| crystal | space group | system | theory | mean lateral strain ε_lat [%] |
|---|---|---|---|---|
| ordered ZnSe0.5Te0.5 | P-4m2 | +1% uniaxial strain along [001] | PBEsol | -0.368 |
| BeS2Zn | P3m1 | +1% uniaxial strain along [0001] | PBEsol | -0.224 |